## AcAsO4 in I41/a, tetragonal
DFT-r2SCAN results
electron density-of-states effective mass: 0.40 mₑ
electron effective mass in the lightest direction: 0.38 mₑ
electron effective mass in the heaviest direction: 0.42 mₑ
vertical energy gap from the conduction band edge to the next band up: 1.89 eV
hole density-of-states effective mass: 12.34 mₑ
lowest hole effective mass in any crystal direction: 5.25 mₑ

## CdI2-type GeI2 in P-3m1
r2SCAN+D4 results
electron density-of-states effective mass: 0.45 mₑ
minimum interband spacing to the next-higher band over near-edge electron states: 0.40 eV
electron effective mass in the lightest direction: 0.25 mₑ
electron effective mass in the heaviest direction: 1.77 mₑ
vertical energy gap from the conduction band edge to the next band up: 0.46 eV
hole density-of-states effective mass: 5.39 mₑ

## indium sulfide bromide in Pmmn, orthorhombic
r2SCAN+rVV10 results
electron density-of-states effective mass: 0.72 mₑ
electron effective mass in the lightest direction: 0.32 mₑ
electron effective mass in the heaviest direction: 0.98 mₑ
vertical energy gap from the conduction band edge to the next band up: 0.06 eV
hole density-of-states effective mass: 2.24 mₑ
lowest hole effective mass in any crystal direction: 0.40 mₑ

## Pb2SrO3 in P213, cubic
DFT-r2SCAN results
electron density-of-states effective mass: 2.25 mₑ
electron effective mass in the lightest direction: 0.61 mₑ
electron effective mass in the heaviest direction: 0.61 mₑ
vertical energy gap from the conduction band edge to the next band up: 0.00 eV
hole density-of-states effective mass: 0.31 mₑ
lowest hole effective mass in any crystal direction: 0.32 mₑ

## SrAg2GeSe4 in I222
r2SCAN+rVV10 results
electron density-of-states effective mass: 0.48 mₑ
electron effective mass in the lightest direction: 0.36 mₑ
electron effective mass in the heaviest direction: 0.45 mₑ
vertical energy gap from the conduction band edge to the next band up: 2.00 eV
hole density-of-states effective mass: 0.37 mₑ
lowest hole effective mass in any crystal direction: 0.27 mₑ

## AlGaSb2 in Pmc21, orthorhombic
r2SCAN+rVV10 results
electron density-of-states effective mass: 0.26 mₑ
electron effective mass in the lightest direction: 0.10 mₑ
electron effective mass in the heaviest direction: 1.32 mₑ
vertical energy gap from the conduction band edge to the next band up: 0.25 eV
hole density-of-states effective mass: 0.64 mₑ
lowest hole effective mass in any crystal direction: 0.37 mₑ

## GaAsCl in P-3m1, trigonal
r2SCAN+rVV10 results
electron density-of-states effective mass: 0.48 mₑ
electron effective mass in the lightest direction: 0.11 mₑ
vertical energy gap from the conduction band edge to the next band up: 1.01 eV
hole density-of-states effective mass: 1.61 mₑ
lowest hole effective mass in any crystal direction: 0.43 mₑ
largest principal effective mass of holes: 14.96 mₑ

## NbRbB2O6 in Pmn21, orthorhombic
DFT-r2SCAN results
electron density-of-states effective mass: 1.29 mₑ
electron effective mass in the lightest direction: 0.79 mₑ
electron effective mass in the heaviest direction: 2.23 mₑ
vertical energy gap from the conduction band edge to the next band up: 0.31 eV
hole density-of-states effective mass: 5.53 mₑ
lowest hole effective mass in any crystal direction: 2.01 mₑ

## Tl2Ge2Se5 in C2/c, monoclinic
r2SCAN+rVV10 results
electron density-of-states effective mass: 2.53 mₑ
electron effective mass in the lightest direction: 0.82 mₑ
electron effective mass in the heaviest direction: 2.00 mₑ
vertical energy gap from the conduction band edge to the next band up: 0.29 eV
hole density-of-states effective mass: 1.91 mₑ
lowest hole effective mass in any crystal direction: 0.91 mₑ

## Rb2HfBr6 in P-3m1
r2SCAN+rVV10 results
electron density-of-states effective mass: 5.26 mₑ
electron effective mass in the lightest direction: 1.95 mₑ
electron effective mass in the heaviest direction: 4.43 mₑ
vertical energy gap from the conduction band edge to the next band up: 0.12 eV
hole density-of-states effective mass: 3.69 mₑ
lowest hole effective mass in any crystal direction: 1.70 mₑ

## CsSnSe3 in P-1
r2SCAN+rVV10 results
electron density-of-states effective mass: 0.75 mₑ
electron effective mass in the lightest direction: 0.30 mₑ
electron effective mass in the heaviest direction: 1.66 mₑ
vertical energy gap from the conduction band edge to the next band up: 1.08 eV
hole density-of-states effective mass: 1.99 mₑ
lowest hole effective mass in any crystal direction: 1.01 mₑ

## zinc-blende manganese selenide in F-43m, cubic
r2SCAN+rVV10 results
electron density-of-states effective mass: 1.17 mₑ
electron effective mass in the lightest direction: 1.21 mₑ
electron effective mass in the heaviest direction: 1.21 mₑ
vertical energy gap from the conduction band edge to the next band up: 0.62 eV
hole density-of-states effective mass: 9.03 mₑ
lowest hole effective mass in any crystal direction: 4.14 mₑ

## TlBiS2 in Fd-3m
r2SCAN+rVV10 results
electron density-of-states effective mass: 0.38 mₑ
electron effective mass in the lightest direction: 0.18 mₑ
electron effective mass in the heaviest direction: 0.18 mₑ
vertical energy gap from the conduction band edge to the next band up: 0.00 eV
hole density-of-states effective mass: 0.37 mₑ
lowest hole effective mass in any crystal direction: 0.19 mₑ

## Zr2N2S in P63/mmc
DFT-r2SCAN results
electron density-of-states effective mass: 0.75 mₑ
electron effective mass in the lightest direction: 0.35 mₑ
electron effective mass in the heaviest direction: 0.85 mₑ
vertical energy gap from the conduction band edge to the next band up: 0.76 eV
hole density-of-states effective mass: 0.50 mₑ
lowest hole effective mass in any crystal direction: 0.41 mₑ

## AuLuCs2I6 in Fm-3m, cubic
r2SCAN+rVV10 results
electron density-of-states effective mass: 0.20 mₑ
electron effective mass in the lightest direction: 0.21 mₑ
electron effective mass in the heaviest direction: 0.21 mₑ
vertical energy gap from the conduction band edge to the next band up: 2.08 eV
hole density-of-states effective mass: 5.10 mₑ
lowest hole effective mass in any crystal direction: 0.62 mₑ

## SnSrBa in P4/nmm, tetragonal
r2SCAN+rVV10 results
electron density-of-states effective mass: 0.20 mₑ
electron effective mass in the lightest direction: 0.10 mₑ
electron effective mass in the heaviest direction: 1.22 mₑ
vertical energy gap from the conduction band edge to the next band up: 0.36 eV
hole density-of-states effective mass: 0.86 mₑ
lowest hole effective mass in any crystal direction: 0.33 mₑ

## NaH3SSe in C2/m, monoclinic
r2SCAN+rVV10 results
electron density-of-states effective mass: 0.43 mₑ
electron effective mass in the lightest direction: 0.39 mₑ
electron effective mass in the heaviest direction: 0.49 mₑ
vertical energy gap from the conduction band edge to the next band up: 1.04 eV
hole density-of-states effective mass: 13.85 mₑ
lowest hole effective mass in any crystal direction: 4.22 mₑ

## YOCl in R-3m
DFT-r2SCAN results
electron density-of-states effective mass: 4.00 mₑ
electron effective mass in the lightest direction: 0.87 mₑ
vertical energy gap from the conduction band edge to the next band up: 1.48 eV
hole density-of-states effective mass: 3.00 mₑ
lowest hole effective mass in any crystal direction: 1.47 mₑ
largest principal effective mass of holes: 3.42 mₑ

## GaInZn3S5 in R3m, rhombohedral
r2SCAN+rVV10 results
electron density-of-states effective mass: 1.84 mₑ
electron effective mass in the lightest direction: 0.61 mₑ
electron effective mass in the heaviest direction: 2.64 mₑ
vertical energy gap from the conduction band edge to the next band up: 0.65 eV
hole density-of-states effective mass: 3.50 mₑ
lowest hole effective mass in any crystal direction: 0.39 mₑ

## SnZrO4 in P2/c, monoclinic
r2SCAN+rVV10 results
electron density-of-states effective mass: 1.49 mₑ
electron effective mass in the lightest direction: 0.67 mₑ
electron effective mass in the heaviest direction: 1.56 mₑ
vertical energy gap from the conduction band edge to the next band up: 0.74 eV
hole density-of-states effective mass: 4.39 mₑ
lowest hole effective mass in any crystal direction: 2.24 mₑ

## CsHgCl3 in I4/mcm
r2SCAN+rVV10 results
electron density-of-states effective mass: 0.73 mₑ
electron effective mass in the lightest direction: 0.53 mₑ
electron effective mass in the heaviest direction: 0.70 mₑ
vertical energy gap from the conduction band edge to the next band up: 4.67 eV
hole density-of-states effective mass: 0.86 mₑ
lowest hole effective mass in any crystal direction: 0.55 mₑ

## MnCl3 in Cc
r2SCAN+rVV10 results
electron density-of-states effective mass: 14.99 mₑ
electron effective mass in the lightest direction: 7.15 mₑ
electron effective mass in the heaviest direction: 17.1 mₑ
vertical energy gap from the conduction band edge to the next band up: 0.05 eV
hole density-of-states effective mass: 4.13 mₑ
lowest hole effective mass in any crystal direction: 1.55 mₑ

## 2H-tungsten diselenide in P63/mmc, hexagonal
r2SCAN+D4 results
electron density-of-states effective mass: 1.72 mₑ
minimum interband spacing to the next-higher band over near-edge electron states: 0.58 eV
electron effective mass in the lightest direction: 0.50 mₑ
electron effective mass in the heaviest direction: 0.55 mₑ
vertical energy gap from the conduction band edge to the next band up: 0.80 eV
hole density-of-states effective mass: 0.84 mₑ

## In2PbS4 in Fd-3m, cubic
r2SCAN+rVV10 results
electron density-of-states effective mass: 0.99 mₑ
electron effective mass in the lightest direction: 0.48 mₑ
electron effective mass in the heaviest direction: 0.48 mₑ
vertical energy gap from the conduction band edge to the next band up: 0.00 eV
hole density-of-states effective mass: 5.40 mₑ
lowest hole effective mass in any crystal direction: 0.76 mₑ

## MgCu2GeSe4 in Pmn21, orthorhombic
r2SCAN+rVV10 results
electron density-of-states effective mass: 0.13 mₑ
electron effective mass in the lightest direction: 0.13 mₑ
electron effective mass in the heaviest direction: 0.15 mₑ
vertical energy gap from the conduction band edge to the next band up: 0.58 eV
hole density-of-states effective mass: 1.05 mₑ
lowest hole effective mass in any crystal direction: 0.34 mₑ

## BiLiS2 in P4/nmm, tetragonal
r2SCAN+rVV10 results
electron density-of-states effective mass: 0.70 mₑ
electron effective mass in the lightest direction: 0.13 mₑ
electron effective mass in the heaviest direction: 1.47 mₑ
vertical energy gap from the conduction band edge to the next band up: 0.29 eV
hole density-of-states effective mass: 0.89 mₑ
lowest hole effective mass in any crystal direction: 0.18 mₑ

## CrAgGeS4 in P2/m, monoclinic
DFT-r2SCAN results
electron density-of-states effective mass: 1.14 mₑ
electron effective mass in the lightest direction: 0.70 mₑ
electron effective mass in the heaviest direction: 3.64 mₑ
vertical energy gap from the conduction band edge to the next band up: 1.26 eV
hole density-of-states effective mass: 0.61 mₑ
lowest hole effective mass in any crystal direction: 0.23 mₑ

## strontium hydroxide in P-3m1, trigonal
r2SCAN+rVV10 results
electron density-of-states effective mass: 0.47 mₑ
electron effective mass in the lightest direction: 0.46 mₑ
electron effective mass in the heaviest direction: 0.51 mₑ
vertical energy gap from the conduction band edge to the next band up: 3.67 eV
hole density-of-states effective mass: 3.96 mₑ
lowest hole effective mass in any crystal direction: 1.85 mₑ

## TlNa2BO3 in Pmmn, orthorhombic
DFT-r2SCAN results
electron density-of-states effective mass: 1.60 mₑ
electron effective mass in the lightest direction: 0.31 mₑ
electron effective mass in the heaviest direction: 4.75 mₑ
vertical energy gap from the conduction band edge to the next band up: 0.00 eV
hole density-of-states effective mass: 1.94 mₑ
lowest hole effective mass in any crystal direction: 0.41 mₑ

## AgRbTe in P63/mmc, hexagonal
r2SCAN+rVV10 results
electron density-of-states effective mass: 0.14 mₑ
electron effective mass in the lightest direction: 0.09 mₑ
electron effective mass in the heaviest direction: 0.43 mₑ
vertical energy gap from the conduction band edge to the next band up: 0.61 eV
hole density-of-states effective mass: 0.92 mₑ
lowest hole effective mass in any crystal direction: 0.25 mₑ

## 2H-tungsten disulfide
r2SCAN+D4 results
electron density-of-states effective mass: 1.88 mₑ
minimum interband spacing to the next-higher band over near-edge electron states: 0.57 eV
electron effective mass in the lightest direction: 0.55 mₑ
electron effective mass in the heaviest direction: 0.59 mₑ
vertical energy gap from the conduction band edge to the next band up: 0.77 eV
hole density-of-states effective mass: 0.68 mₑ

## tetragonal TlSe in I4/mcm
DFT-r2SCAN results
electron density-of-states effective mass: 0.62 mₑ
electron effective mass in the lightest direction: 0.19 mₑ
electron effective mass in the heaviest direction: 0.29 mₑ
vertical energy gap from the conduction band edge to the next band up: 1.59 eV
hole density-of-states effective mass: 0.56 mₑ
lowest hole effective mass in any crystal direction: 0.40 mₑ
experimental value: electron mass = 0.3 m_e (tetragonal, density-of-states), hole mass = 0.6 m_e (tetragonal, density-of-states)